Simulation summary

sodium actinium vanadium oxide NaAcVO₄ [P4/nmm] | DFT-r2SCAN | magnetic moment 0.00 μB/formula unit